Formula  Space group  Case  Theory  Result
Ca4IrSn  C2/c  -  DFT-r2SCAN  L* 74; redness (a*) -1; b* coordinate in CIELAB colour space 1; chroma (C*ab) 1
MgSb4Se7  C2/m  holes  HSE06 + spin-orbit coupling  maximum S²σ/τ at room temperature 23 ×10¹⁰ W/(m K² s); maximum S²σ/τ at 600 K 40 ×10¹⁰ W/(m K² s); maximum S²σ/τ at 900 K 45 ×10¹⁰ W/(m K² s)
Ba2In7Ge  P-4m2  -  DFT-r2SCAN  Ba 5p electron count per atom (filled states) 6.0; centre of gravity of the occupied Ba 5p states with respect to the Fermi energy -14.40 eV; In 5s electron count per atom (filled states) 1.1; centre of gravity of the occupied In 5s states with respect to the Fermi energy -5.79 eV; In 5p electron count per atom (filled states) 2.2; centre of gravity of the occupied In 5p states with respect to the Fermi energy -2.99 eV
Sc2NiRu5B2  P4/mbm  -  DFT-r2SCAN  average volume of scandium atoms by Bader partitioning 9.5 Å3; average volume of nickel atoms by Bader partitioning 11.6 Å3; average volume of ruthenium atoms by Bader partitioning 16.2 Å3; average volume of boron atoms by Bader partitioning 7.8 Å3
KPaTe2  R-3m  -  r²SCAN+rVV10  K 3p electron count per atom (filled states) 6.0; centre of gravity of the occupied K 3p states with respect to the Fermi energy -15.35 eV; Pa 6d electron count per atom (filled states) 2.6; Pa 5f electron count per atom (filled states) 1.9; centre of gravity of the occupied Pa 5f states with respect to the Fermi energy -0.83 eV; Te 5s electron count per atom (filled states) 1.7
C28H24Cd2N6O12  P-1  -  r²SCAN+rVV10  C 2p electron count per atom (filled states) 2.7; centre of gravity of the occupied C 2p states with respect to the top of the valence band -4.94 eV; O 2p electron count per atom (filled states) 4.7; centre of gravity of the occupied O 2p states with respect to the top of the valence band -3.33 eV
ScRhNiLi  F-43m  -  DFT-PBEsol  formation energy -0.39 eV atom⁻¹
FeAl6  Cmcm  at 300 kelvin  DFT-r2SCAN  frequency at 50% cumulative lattice thermal conductivity 90 1/cm; frequency at 90% cumulative lattice thermal conductivity 255 1/cm
Rh2InAs  P21/c  -  DFT-r2SCAN  Rh 4d electron count per atom (filled states) 8.3; centre of gravity of the occupied Rh 4d states with respect to the Fermi energy -2.57 eV; In 5s electron count per atom (filled states) 1.2; centre of gravity of the occupied In 5s states with respect to the Fermi energy -5.66 eV; In 5p electron count per atom (filled states) 1.9; centre of gravity of the occupied In 5p states with respect to the Fermi energy -3.20 eV
ZnMn2O4  Fddd  -  r²SCAN+U  magnetic moment 0.00 μB per atom
Tl2ZrSe3  P21/m  Ar_i[0], 24-site supercell, all Δμ = 0 relative to the elemental phases  PET-OMat-S (machine-learned potential)  E_form 2.10 eV
Sr4Nb2O9  P1  -  DFT-r2SCAN  a-axis hole effective mass 1.7 m_e; effective hole mass at 7 degrees from the direction perpendicular to the a–c plane 19 m_e
AgMg2GaSe4  I-42m  -  r²SCAN+rVV10  average self-force constant of Ag 48 N/m; average self-force constant of Mg 100 N/m; average self-force constant of Ga 161 N/m; average self-force constant of Se 127 N/m
LaSe2  P4bm  -  r²SCAN+rVV10 shifted to the HSE06 gap  computed absorption threshold measured from the band-gap energy 0.77 eV; threshold energy for direct absorption of 10 per micrometer 1.81 eV; direct absorption coefficient at 589 nm 40 per μm; ideal solar cell efficiency for a 0.5 μm thick absorber with direct absorption only 11.5 %
La2O3(110) (Ia-3) with a Cr(110) (Im-3m) overlayer  -  -  r²SCAN+rVV10  closest atomic contact across the interface 1.99 Å; interface dipole 3.49 eV
Fe2(C2O4)(HPO4)2·2H2O  P-1  -  r²SCAN+rVV10  shear elastic modulus 23 GPa; modulus of elasticity 58 GPa